DFT results

crystal	space group	theory	remark	result
BaCu2Se2	P-3m1	HISS+SOC	-	unit-cell volume 115.6 Å³; number of atoms in the cell 5; volume per atom 23.12 Å³
Na2Rh	Fm-3m	DFT (LDA)	-	unit-cell volume (12 atoms) 278.1 Å³
Ga2O	P63mc	hybrid DFT (HSE06)	-	unit-cell volume 105.9 Å³; number of formula units Z 2
KCaNpCl6	P-31c	r²SCAN+U	-	unit-cell volume 591.3 Å³; number of formula units Z 2
Tl2Hg3S4	C2/c	r²SCAN+D3	-	unit-cell volume (Z = 4) 925.2 Å³; volume per atom 25.70 Å³
ScNbO4	P-4m2	DFT-PBEsol	-	unit-cell volume (6 atoms) 62.17 Å³
Nb2CuGa3	P63/mmc	DFT (r2SCAN)	-	unit-cell volume (Z = 2) 177.6 Å³; volume per atom 14.80 Å³
Ta2NbWCu2	Cmmm	HSE12s	-	unit-cell volume 188.7 Å³; number of formula units Z 2
hexagonal-diamond Ge	-	DFT-PBEsol	-	unit-cell volume (4 atoms) 91.25 Å³; volume per atom 22.81 Å³
CmAs	Fm-3m	DFT (r2SCAN)	-	unit-cell volume 207.3 Å³; number of atoms in the cell 8
Hf2Ti2Nb3H	I-4m2	DFT (r2SCAN)	-	unit-cell volume (Z = 2) 271.0 Å³
Ge2NbO6	P-1	DFT (r2SCAN)	-	unit-cell volume 182.3 Å³; number of formula units Z 2
ScCd2	P6/mmm	DFT-PBEsol	-	unit-cell volume (3 atoms) 62.55 Å³
MnInAl	P42/mmc	hybrid DFT (HSE06)	not the ground state; doubtful	unit-cell volume 126.7 Å³; number of formula units Z 2
Cu3Al5	Amm2	MACE-MPA-0 (machine-learned potential)	-	unit-cell volume (Z = 2) 230.0 Å³; volume per atom 14.38 Å³
Ni2Pt3Si3	Pbam	DFT (r2SCAN)	-	unit-cell volume (Z = 2) 217.6 Å³
Li3Cd2NbO6	Fddd	DFT (r2SCAN)	-	unit-cell volume 1037 Å³; number of formula units Z 8
ZnSbO2Br	P21/m	r²SCAN+rVV10	-	unit-cell volume 186.5 Å³; number of formula units Z 2; volume per atom 18.65 Å³
Y6Pd2Li3Ag	I4mm	BEEF-vdW	-	unit-cell volume (Z = 2) 573.2 Å³
Ag2CdGeS4	I-4	DFT (r2SCAN)	-	unit-cell volume (Z = 2) 368.9 Å³; volume per atom 23.06 Å³
delafossite LuAgO2	-	hybrid DFT (HSE06)	-	unit-cell volume (hexagonal axes) 189.8 Å³; number of formula units Z 3
ZrPtZnIn	Imm2	PET-OMAD-S (machine-learned potential)	-	unit-cell volume 140.4 Å³; number of atoms in the cell 8
tetragonal CsPb2Br5	I4/mcm	revTPSS	-	unit-cell volume (32 atoms) 1137 Å³
Sm4O4S3	Amm2	DFT (r2SCAN)	-	unit-cell volume 398.6 Å³; number of atoms in the cell 22